Simulation summary

compound & symmetry & theory & dω_max/dP [cm-1/GPa] & −∂ln ν/∂ln V for the topmost phonon mode & min. Grüneisen γ (modes ≥ 50 cm-1) & B$_{0}$ [GPa] & expt. \\
\hline
Br$_{6}$CaRb$_{4}$ & R-3c, rhombohedral & r2SCAN+rVV10 & 9.2 & 0.70 & 0.4 & 16 & - \\
Cu$_{2}$MgNd$_{2}$ & P4/mbm, tetragonal & r2SCAN meta-GGA & 5.5 & 1.65 & 0.6 & 58 & - \\
FeSb$_{2}$Tb$_{6}$ & P-62m, hexagonal & r2SCAN+rVV10 & 2.3 & 0.71 & 0.4 & 63 & - \\
C$_{4}$NbTi$_{3}$ & Cmmm, orthorhombic & r2SCAN meta-GGA & 3.2 & 1.16 & 1.1 & 275 & - \\
Heusler Co$_{2}$HfSn & Fm-3m, cubic & r2SCAN meta-GGA & 2.2 & 1.89 & 1.82 & 171 & - \\
CeB4O6(OH)2Cl & Cc & r2SCAN+U & 0.2 & 0.01 & -0.13 & 79 & - \\
Lu$_{3}$O$_{6}$Sc & R-3, rhombohedral & r2SCAN meta-GGA & 5.0 & 1.26 & -0.3 & 167 & - \\
antiperovskite Co$_{3}$InN & - & r2SCAN meta-GGA & 5.6 & 2.15 & 1.4 & 211 & - \\
AsNiRh & P4/nmm, tetragonal & r2SCAN meta-GGA & 2.1 & 1.47 & 1.4 & 205 & - \\
CaTi2O5 & Pbam & r2SCAN meta-GGA & 5.9 & 0.96 & -0.2 & 137 & - \\
Sb$_{3}$ScTe$_{6}$ & R-3m, rhombohedral & r2SCAN+rVV10 & 4.7 & 0.60 & 0.1 & 28 & - \\
SrAlSi & P-6m2 & r2SCAN meta-GGA & 7.9 & 0.96 & 0.96 & 53 & - \\
bixbyite Dy$_{2}$O$_{3}$ & - & r2SCAN meta-GGA & 5.3 & 1.39 & -0.9 & 156 & bulk modulus = 149.51 GPa (Mn2O3 type, polycrystal, 298 K, isothermal, resonance) \\
L12 NbRu$_{3}$ & - & r2SCAN meta-GGA & 2.2 & 3.23 & 2.7 & 287 & - \\
BiGd$_{6}$O$_{12}$ & R-3, rhombohedral & r2SCAN meta-GGA & 6.1 & 1.45 & 1.0 & 147 & - \\
CrHfSi & Pnma, orthorhombic & r2SCAN meta-GGA & 4.2 & 1.43 & 1.0 & 132 & - \\